DFT results

| Formula | Space group | Case | Theory | Remark | Result |
|---|---|---|---|---|---|
| Zr3IrRh2Zn3 | P-62m | (10-10) surface, 6.3 Å film | PBEsol+DMFT | - | Sommerfeld parameter γ 15.885 mJ/(mol K²) |
| Hf3Co5B2 | P4/mbm | - | r2SCAN | - | E_above_hull 24 meV/atom; cohesive energy 5.99 eV atom⁻¹; DOS at the Fermi level 0.28 per eV per atom; band-structure Sommerfeld coefficient γ_band 6.6 mJ/(mol K²); crystal density 11.6 g/cc; SOC-corrected formation energy -0.488 eV atom⁻¹ |
| Ce4C4Br3 | P-1 | - | r2SCAN | - | E_above_hull 12 meV/atom; cohesive energy 5.73 eV atom⁻¹; DOS at the Fermi level 0.28 per eV per atom; band-structure Sommerfeld coefficient γ_band 7.3 mJ/(mol K²); crystal density 5.51 g/cc |
| Sb3O4Cl | P2/c, no. 13 | - | r2SCAN | - | S_vib(50 K) 28.8 J/(mol K); S_vib(100 K) 79.2 J/(mol K); S_vib(200 K) 163.2 J/(mol K); S_vib(298 K) 225.6 J/(mol K); S_vib(600 K) 351.2 J/(mol K); S_vib(1000 K) 449.6 J/(mol K) |
| YCr2C2 | Fddd, no. 70 | - | r2SCAN | - | E_above_hull 48 meV/atom; cohesive energy 5.47 eV atom⁻¹; DOS at the Fermi level 0.37 per eV per atom; band-structure Sommerfeld coefficient γ_band 4.35 mJ/(mol K²); crystal density 5.92 g/cc |
| YCu2GaSi | I4mm, no. 107 | - | r2SCAN | - | E_above_hull 0.0 meV/atom; cohesive energy 4.45 eV atom⁻¹; DOS at the Fermi level 0.30 per eV per atom; band-structure Sommerfeld coefficient γ_band 3.50 mJ/(mol K²); crystal density 6.43 g/cc |
| Co77Ti10B13 glass | - | - | r2SCAN | a learned potential made the glass | S_vib at T = 300 K 3.27 k_B per atom; vibrational zero-point energy 43.7 meV/atom |
| Sr2MnPt4Si3 | P-4m2, no. 115 | - | r2SCAN | - | E_above_hull 46 meV/atom; cohesive energy 5.29 eV atom⁻¹; DOS at the Fermi level 0.37 per eV per atom; band-structure Sommerfeld coefficient γ_band 8.7 mJ/(mol K²); crystal density 9.73 g/cc; SOC-corrected formation energy -0.918 eV atom⁻¹ |
| NiPS | P2_1/c, no. 14 | - | PBEsol+DMFT | - | Sommerfeld parameter γ 5.181 mJ/(mol K²) |
| MoNi3Pt4 | I4/mmm, no. 139 | - | r2SCAN | - | E_above_hull 55 meV/atom; cohesive energy 5.45 eV atom⁻¹; DOS at the Fermi level 1.15 per eV per atom; band-structure Sommerfeld coefficient γ_band 21.60 mJ/(mol K²); crystal density 16.05 g/cc; SOC-corrected formation energy -0.159 eV atom⁻¹ |
| DyMn6Ge6 | P6/mmm | - | r2SCAN | - | E_above_hull 30 meV/atom; DOS at the Fermi level 0.25 per eV per atom; band-structure Sommerfeld coefficient γ_band 7.7 mJ/(mol K²); crystal density 8.15 g/cc; net magnetic moment excluding 4f moments 0.00 μB per formula unit |
| Y2IrSe | R-3m | - | r2SCAN | - | E_above_hull 85 meV/atom; cohesive energy 5.87 eV atom⁻¹; DOS at the Fermi level 0.58 per eV per atom; band-structure Sommerfeld coefficient γ_band 5.52 mJ/(mol K²); crystal density 7.75 g/cc; SOC-corrected formation energy -1.365 eV atom⁻¹ |